Within SevenNet-0 (machine-learned potential), Na2Ga2OSe3 (C2) is found to have a lowest zone-centre optic mode frequency (negative when imaginary) of 53.75 cm⁻¹.

Within PET-OMAD-S (machine-learned potential), Pb2SiS4 (Ama2) is found to have a lowest zone-centre optic mode frequency (negative when imaginary) of 26.35 cm⁻¹.

Within DFT-HSE06, MgTaIr₂ (Pmmm) is found to have a lowest zone-centre optic mode frequency (negative when imaginary) of 96.42 cm⁻¹.

Within EAM (force field), WPd₂Ag (P4/mmm) ((001) in-plane biaxial strain of -0.75%) is found to have a lowest zone-centre optic mode frequency (negative when imaginary) of 68.44 cm⁻¹.

NaMgVO₄ (Cmcm) was studied in DFT-PBEsol, where its lowest zone-centre optic mode frequency (negative when imaginary) equals 72.23 cm⁻¹, its average ε_∞ equals 3.424, its orientation-averaged phonon thermal conductivity at room temperature equals 3.179 W/(m·K), its isotropic average of the lattice thermal conductivity tensor at room temperature in the absence of isotopic disorder equals 3.186 W/(m·K) and its long-wavelength refractive index n_∞ averaged over polarisation directions equals 1.850.

Within DFT-PBEsol, Ga₃AlP₃N (Pmm2) is found to have a lowest zone-centre optic mode frequency (negative when imaginary) of 91.05 cm⁻¹.

Within HSE12s, NiCuAl₂ (Fm3̄m) is found to have a lowest zone-centre optic mode frequency (negative when imaginary) of 138.7 cm⁻¹.

Within DFT-HSE06, AgGaCl3Br (P1) is found to have a lowest zone-centre optic mode frequency (negative when imaginary) of 24.34 cm⁻¹.